First-principles data

Calculations on Ba₂F₁₀NiZn₂ (space group C2/m) with PBE+U yield a total magnetic moment per formula unit of 0.00 μ_B.